Compound & Symmetry & Functional & Remark & Result \\
\hline
tetragonal Ti$_6$Fe$_5$In$_2$ & I4/mmm & DFT-r2SCAN & - & volume of the conventional unit cell 395.2 Å³; number of atoms in the cell 26 \\
B2 CaTe & - & PET-OMat-S (machine-learned potential) & - & volume of the conventional unit cell 60.53 Å³; number of atoms in the cell 2; volume per atom 30.27 Å³ \\
orthorhombic KBaVO$_4$ & Pnma & r2SCAN+rVV10 & - & volume of the conventional unit cell 465.6 Å³; number of formula units Z 4; volume per atom 16.63 Å³ \\
orthorhombic BaBiO$_2$Cl & Cmcm & DFT-r2SCAN & - & volume of the conventional unit cell 441.8 Å³; number of atoms in the cell 20 \\
SnOS & P213 & DFT-PBE & - & volume of the conventional unit cell (12 atoms) 195.9 Å³ \\
trigonal Sn$_3$SSe$_3$Te$_2$ & P3m1 & r2SCAN+D3(BJ) & - & volume of the conventional unit cell 249.6 Å³; number of atoms in the cell 9; volume per atom 27.73 Å³ \\
rhombohedral LiBi$_2$Th$_4$Te$_3$ & R-3m & r2SCAN+rVV10 & - & volume of the conventional unit cell (hexagonal axes, Z = 3) 948.9 Å³; volume per atom 31.63 Å³ \\
Na2ZnSnSeTe3 & Cm & DFT-HSE06 & - & volume of the conventional unit cell 548.3 Å³; number of atoms in the cell 16 \\
keatite (SiO2) & P43212 & MACE-MPA-0 (machine-learned potential) & - & volume of the conventional unit cell (Z = 12) 522.1 Å³ \\
trigonal Ge$_2$S$_3$F$_2$ & P-3c1 & r2SCAN+rVV10 & - & volume of the conventional unit cell 310.1 Å³; number of atoms in the cell 14 \\
trigonal HfZr$_2$Se$_6$ & P-31m & r2SCAN+D3(BJ) & - & volume of the conventional unit cell (9 atoms) 228.8 Å³ \\
triclinic Li$_2$Mg$_5$Ni$_3$O$_{10}$ & P1 & DFT-r2SCAN & - & volume of the conventional unit cell 177.4 Å³; number of formula units Z 1; volume per atom 8.870 Å³ \\
half-Heusler TiNiSi & - & DFT-PBE & - & volume of the conventional unit cell (12 atoms) 173.5 Å³ \\
trigonal CoCr$_3$Te$_6$ & P-31c & DFT-r2SCAN & - & volume of the conventional unit cell 486.4 Å³; number of atoms in the cell 20 \\
tetragonal Co$_2$B & I4/mcm & SevenNet-0 (machine-learned potential) & - & volume of the conventional unit cell (Z = 4) 104.2 Å³ \\
tetragonal Hg$_4$S$_2$SeTe & I-4 & DFT (LDA) & - & volume of the conventional unit cell 442.7 Å³; number of formula units Z 2 \\
orthorhombic Ti$_2$WPd$_3$Ge$_3$ & Amm2 & PET-OMAD-S (machine-learned potential) & - & volume of the conventional unit cell (Z = 2) 272.0 Å³ \\
GeSi3C3Sn & Pmm2 & r2SCAN+rVV10 & - & volume of the conventional unit cell (Z = 1) 121.7 Å³; volume per atom 15.22 Å³ \\
orthorhombic CrTiHfN$_3$ & Imm2 & PET-OMat-S (machine-learned potential) & - & volume of the conventional unit cell (12 atoms) 122.0 Å³ \\
hexagonal TiO$_2$ & P6$_2$22 & rigid-ion Morse (force field) & - & volume of the conventional unit cell (9 atoms) 172.7 Å³; volume per atom 19.19 Å³ \\
rhombohedral WSTe & R3m & optB88-vdW & - & volume of the conventional unit cell (hexagonal axes, Z = 3) 200.6 Å³ \\
monoclinic KMgSbBr$_4$Cl$_2$ & C2 & PBEsol+D3(BJ) & doubtful: it relaxed to a cell whose proportions differ from the given one's by over 8% & volume of the conventional unit cell (18 atoms) 526.7 Å³ \\
tetragonal Nb$_2$FeB$_2$ & P4/mbm & DFT-r2SCAN & - & volume of the conventional unit cell (10 atoms) 114.3 Å³ \\
tetragonal LiLa$_2$AuO$_2$Te$_2$ & P-4m2 & DFT-PBEsol & - & volume of the conventional unit cell (8 atoms) 167.2 Å³ \\